Calculated properties

[r2SCAN+rVV10] monolayer MoTe2 on TiC(100): W_ad (unrelaxed) = 0.595 J/m2, interfacial spacing = 3.05 Å, contact work function = 4.64 eV, sheet-induced vacuum level shift = -0.369 eV
[PBEsol + SOC] Hf5MnZn4 (P4/mmm): plasma frequency ω_p = 2.2 eV, r.m.s. band velocity at the Fermi level = 0.32 ×10⁶ m/s, electronic density of states N(E_F) for both spin directions = 0.29 per eV per atom, λ_e-ph = 0.18, electron–phonon transport coupling constant λ_tr = 0.18, phonon energy at 50% of the integrated transport EPC strength λ_tr = 14 meV